nickel rhodium germanide (NiRhGe2) (Pmc2_1) by r2SCAN -> calculated VBM–CBM gap 0.0 eV
thallium holmium selenide (TlHoSe2) (R-3m) by HSE06+D3 (remark: 4f levels left out) -> calculated VBM–CBM gap 1.6 eV
K3SiO3(NH2) (P-1) by HSE06 -> calculated VBM–CBM gap 5.3 eV
intermetallic Nb10MnRe (I4/mmm) by HSE06 -> calculated VBM–CBM gap 0.0 eV
Ge3Sb2O9 (P6_3/m) by HSE06 -> calculated VBM–CBM gap 4.5 eV
BaZrTe3 (Pnma) by HSE06 -> calculated VBM–CBM gap 0.3 eV
YAlSe3 (R3m) by DD-RSH-CAM with spin-orbit coupling -> calculated VBM–CBM gap 2.1 eV
alpha-PbO2 (Pbcn) by HSE12s -> calculated VBM–CBM gap 0.4 eV; vs expt.: PbO2 (β, P42/mnm): optical gap = 1.7 eV
Sc0.631Y0.369N (Fm-3m), random alloy by HSE06 -> calculated VBM–CBM gap 1.0 eV
IrCu4Zn5 (P4/mmm) by r2SCAN -> calculated VBM–CBM gap 0.0 eV
intermetallic Ni2ZnHgGa2 (Pmmm), 1 + 1 superlattice by HSE06 -> calculated VBM–CBM gap 0.0 eV
CuGeAsSe (R3m) by HSE06 -> calculated VBM–CBM gap 0.0 eV
C4H5LiO6 (P21) by r2SCAN+rVV10 -> calculated VBM–CBM gap 5.0 eV
sodium lithium mercury iodide (NaLiHg2I6) (Cm) by HSE06 -> calculated VBM–CBM gap 2.4 eV
Ba2OTe (Cmcm) by HSE06 -> calculated VBM–CBM gap 2.4 eV; vs expt.: Ba2OTe (P4/nmm): optical gap = 3.0 eV (approximate value)
Cu2SiSe0.75S2.25 (Cc), random alloy by HSE06 -> calculated VBM–CBM gap 2.1 eV
KAg2PtF8 (P-1) by HSE06 -> calculated VBM–CBM gap 1.3 eV
potassium sodium lead oxide (K3NaPb2O6) (C2/m) by HSE06 -> calculated VBM–CBM gap 2.6 eV
Pb4SbBiO (I4mm) by HSE06 -> calculated VBM–CBM gap 0.0 eV
intermetallic Ir4Rh5Ni (P4/mmm), -1.5% uniaxial strain along [001] by PBEsol -> calculated VBM–CBM gap 0.0 eV
cesium bismuth sulfide (CsBiS2) (R-3m) by DD-RSH-CAM -> calculated VBM–CBM gap 2.1 eV; vs expt.: CsBiS2 (γ): band gap = 1.1 eV
magnesium cadmium zinc sulfide (MgCdZn2S4) (R3m) by HSE06 -> calculated VBM–CBM gap 2.9 eV
Sr4OI6 (P63mc) by HSE06 -> calculated VBM–CBM gap 4.8 eV
silver vanadium oxide (Ag3VO4) (Imm2) by HSE06 -> calculated VBM–CBM gap 1.6 eV
aluminum rhenium oxide (AlRe3O12) (R3c) by r2SCANh -> calculated VBM–CBM gap 5.5 eV
Al2NP (Pmm2) by PBEsol -> calculated VBM–CBM gap 0.0 eV
yttrium actinium gold silicide (YAcAu2Si2) (P-3m1) by HSE06 -> calculated VBM–CBM gap 0.0 eV
Sc4GeTe3 (Pm-3m) by HSE06 -> calculated VBM–CBM gap 0.0 eV
cadmium mercury zinc telluride (CdHgZn2Te4) (P3m1) by HSE06 -> calculated VBM–CBM gap 1.1 eV
potassium gold plutonium telluride (K2Au2PuTe4) (C2/m) by HSE06 -> calculated VBM–CBM gap 0.0 eV
CdAl4Sb4S (R3m) by HISS -> calculated VBM–CBM gap 1.6 eV
Ba3Mn2TaO9 (C2/m) by HSE06 -> calculated VBM–CBM gap 1.8 eV